Calculations on CoO4Re (space group Cmmm) with r2SCAN+U yield a cobalt electric field gradient (Vzz) of 9.30 ×10²¹ V/m², an EFG asymmetry (Co) of 0.77, a Co quadrupolar coupling magnitude of 94.4 MHz, a highest pure quadrupole resonance frequency of cobalt of 19.0 MHz, a rhenium electric field gradient (Vzz) of -31.4 ×10²¹ V/m² and an EFG asymmetry (Re) of 0.65. Calculations on LuO4W (space group P-1) with hybrid DFT (HSE06) yield a calculated energy gap of 2.04 eV.